{"compound": "Zn3SeS2", "space_group": "Fdd2", "method": "strained cells' levels (r2SCAN, without spin-orbit coupling)", "electrons' deformation potential [eV]": 6.7}